Laboratory data

compound & method & unit cell volume [Å³] \\
\hline
TaSe2 (1T, P-3m1, 3 atoms per cell) & experiment & 65.57 \\
MgFe2O4 (spinel, Fd-3m, Z = 8, 298 K) & experiment & 584.3 \\